Simulation summary

Q: What does r2SCAN+rVV10 with HSE06 band edges give for Fd-3m La2Zr2O7(110) on F-43m GaAs(110)?
A: The E_v(film) - E_v(substrate) is -3.31 eV and the E_c(film) - E_c(substrate) is 0.932 eV.

Q: What does evGW0@r2SCAN give for PbHg4Te5 (Imm2)?
A: The calculated minimum direct band gap is 1.056 eV.

Task: estimate the r²SCAN result for WO3 (P21/c, No. 14).
Answer: electronic dielectric constant 5.24, frequency of the softest optical mode at the Brillouin-zone center 47 cm⁻¹, ω_max(Γ) with LO–TO splitting 1076 cm⁻¹ and average polar-mode frequency ⟨ω⟩ 132 cm⁻¹
Experimentally, WO3 (phase not stated) has an electronic permittivity of 5 (298 K, evaporated film).

Q: What does HSE give for Hf2IrCu (Fm-3m) (on the lattice of Hf2FeCu)?
A: The minimum optical phonon frequency ω_min at the Γ point (imaginary modes negative) is 74.73 cm⁻¹.

Q: What does GGA-PBEsol give for RaPdF6 (R-3m, No. 166)?
A: The atomic volume is 15.1 Å^3/atom.

Q: What does r²SCAN give for CsNbO(SO4)2 (Pnma, No. 62) (remark: has imaginary modes; without LO-TO splitting)?
A: The highest optical phonon frequency at Γ is 1341 cm⁻¹.

Q: What does MS1 give for Co4NiAl3 (P4mm, No. 99) (remark: doubtful: it includes the strain energy of another functional's geometry)?
A: The heat of formation is -0.37 eV/atom.

Q: What does r²SCAN give for Zr12InAl3 (P4/mmm, No. 123)?
A: The average Bader charge of Zr is 0.44 e, the average Bader charge of In is -1.48 e and the average Bader charge of Al is -1.26 e.

Task: estimate the HSE result for spinel CdIn2O4 (under an applied pressure of 12 GPa).
Answer: lattice parameter a 9.000 Å, theoretical density 7.398 g/cc, mean nearest-neighbour distance 2.143 Å, minimum first-shell distance around O 2.143 Å, longest O–X distance (X = first-shell neighbor) 2.144 Å and ΔV/V -6.684 %
Experiment gives CdIn2O4 (spinel, Fd-3m) at ambient pressure a = 9.166 Å (powder) and a density of 6.92 g/cm³ (powder).

Q: What does r2SCAN + spin-orbit coupling give for LuSF (R-3m, No. 166)?
A: The energy separation of the spin-split valence bands is 0.00 meV, the coefficient α of the SOC-induced valence-band spin splitting is 0.00 eV Å, the CB spin splitting is 0.00 meV and the coefficient α of the linear-in-k spin splitting in the conduction band is 0.00 eV Å.

Q: What does DD-r2SCANH give for B2F4 (P21/c, No. 14)?
A: The calculated band gap is 10.68 eV.

Q: What does rVV10 give for Ge20H46N2O2Zn2 (P-1, No. 2)?
A: The atomic volume is 14.0 Å^3/atom.

Q: What does r2SCAN+rVV10 with HSE06 band edges give for S vacancy in GeS (P21/m) (in the growth that favours it most) (remark: further charges may be stable; The perfect crystal gains by a distortion that a defect or a carrier set off in another calculation, so it is probably unstable at 0 K, and these numbers are for the undistorted form)?
A: The energy of formation for net charge +2 with the electron chemical potential at the VBM is 1.66 eV, the energy of formation for net charge +1 with the electron chemical potential at the VBM is 1.57 eV, the energy of formation for net charge 0 with the electron chemical potential at the VBM is 1.32 eV, the energy of formation for net charge -1 with the electron chemical potential at the VBM is 1.97 eV and the energy of formation for net charge -2 with the electron chemical potential at the VBM is 2.41 eV.

Task: estimate the the study of doping limits (r2SCAN+rVV10, against HSE06's band edges) result for CsDyCdS3 (Cmcm, No. 63).
Answer: n-type pinning energy below the CBM 0.98 eV, VBM-referenced Fermi energy at the hole-doping limit 0.41 eV and higher of the two doping limits, each measured into the gap from its band edge 0.98 eV

Q: What does r²SCAN give for CaAg2GeS4 (I222, No. 23)?
A: The static dielectric constant κ is 15.1.

Q: What does r²SCAN give for V2WMo2 (C2/m)?
A: The density of electronic states at ε_F is 0.53 per eV per atom.